* CuInP2Se6 (space group P-31c), electrons: r²SCAN with spin–orbit coupling (remark: The undoped crystal's own electrons and holes change the coefficient by 10 μV/K or more up to 10¹⁸ per cm³ at 600 K and up to 10¹⁹ at 900 K, and the second set's often at heavier doping and lower temperature too. Those values hang on the gap, and on giving electrons and holes the same relaxation time. r2SCAN usually makes a gap too narrow) thermoelectric power (TEP) at 300 K with doping of 1e+18 per cubic centimetre -293 μV K⁻¹, thermoelectric power (TEP) at 300 K with doping of 1e+19 per cubic centimetre -120 μV K⁻¹, thermoelectric power (TEP) at 300 K with doping of 1e+20 per cubic centimetre -57 μV K⁻¹
* SiAsSe3 (space group R-3), electrons: r²SCAN with spin–orbit coupling thermoelectric power (TEP) at 300 K with doping of 1e+18 per cubic centimetre -572 μV K⁻¹, thermoelectric power (TEP) at 300 K with doping of 1e+19 per cubic centimetre -375 μV K⁻¹, thermoelectric power (TEP) at 300 K with doping of 1e+20 per cubic centimetre -188 μV K⁻¹, thermoelectric power (TEP) at 300 K with doping of 1e+21 per cubic centimetre -62 μV K⁻¹
* Ga4SiO8 (space group C2/m), electrons: r²SCAN with spin–orbit coupling thermoelectric power (TEP) at 300 K with doping of 1e+18 per cubic centimetre -348 μV K⁻¹, thermoelectric power (TEP) at 300 K with doping of 1e+19 per cubic centimetre -164 μV K⁻¹, thermoelectric power (TEP) at 300 K with doping of 1e+20 per cubic centimetre -46 μV K⁻¹
* La1 O6 Y3 (space group Ia-3), electrons in the conduction band: HSE06 with spin–orbit coupling thermoelectric power (TEP) at 300 K with doping of 1e+18 per cubic centimetre -413 μV K⁻¹, thermoelectric power (TEP) at 300 K with doping of 1e+19 per cubic centimetre -221 μV K⁻¹, thermoelectric power (TEP) at 300 K with doping of 1e+20 per cubic centimetre -79 μV K⁻¹, thermoelectric power (TEP) at 300 K with doping of 1e+21 per cubic centimetre -19 μV K⁻¹
* Mg2 O4 Si1 (space group P-3m1), electrons in the conduction band: r²SCAN with spin–orbit coupling thermoelectric power (TEP) at 300 K with doping of 1e+18 per cubic centimetre -383 μV K⁻¹, thermoelectric power (TEP) at 300 K with doping of 1e+19 per cubic centimetre -194 μV K⁻¹, thermoelectric power (TEP) at 300 K with doping of 1e+20 per cubic centimetre -59 μV K⁻¹
* Al1 Cu1 Ge1 Te4 (space group I-4), p-type conduction: r²SCAN with spin–orbit coupling (remark: The undoped crystal's own electrons and holes change the coefficient by 10 μV/K or more up to 10¹⁸ per cm³ at 300 K, up to 10¹⁹ at 600 K and up to 10²⁰ at 900 K, and the second set's often at heavier doping and lower temperature too. Those values hang on the gap, and on giving electrons and holes the same relaxation time. r2SCAN usually makes a gap too narrow. HSE06 gives these bands a gap of 0.56 eV) thermoelectric power (TEP) at 300 K with doping of 1e+18 per cubic centimetre 304 μV K⁻¹, thermoelectric power (TEP) at 300 K with doping of 1e+19 per cubic centimetre 192 μV K⁻¹, thermoelectric power (TEP) at 300 K with doping of 1e+20 per cubic centimetre 104 μV K⁻¹, thermoelectric power (TEP) at 300 K with doping of 1e+21 per cubic centimetre 44 μV K⁻¹
* Au2 Ba1 Ge1 S3 Se1 (space group P1), electrons in the conduction band: HSE06 with spin–orbit coupling thermoelectric power (TEP) at 300 K with doping of 1e+18 per cubic centimetre -366 μV K⁻¹, thermoelectric power (TEP) at 300 K with doping of 1e+19 per cubic centimetre -186 μV K⁻¹, thermoelectric power (TEP) at 300 K with doping of 1e+20 per cubic centimetre -79 μV K⁻¹, thermoelectric power (TEP) at 300 K with doping of 1e+21 per cubic centimetre -29 μV K⁻¹
* Ag1 O8 W2 Y1 (space group C2/m), p-type conduction: HSE06 with spin–orbit coupling thermoelectric power (TEP) at 300 K with doping of 1e+18 per cubic centimetre 680 μV K⁻¹, thermoelectric power (TEP) at 300 K with doping of 1e+19 per cubic centimetre 481 μV K⁻¹, thermoelectric power (TEP) at 300 K with doping of 1e+20 per cubic centimetre 284 μV K⁻¹, thermoelectric power (TEP) at 300 K with doping of 1e+21 per cubic centimetre 94 μV K⁻¹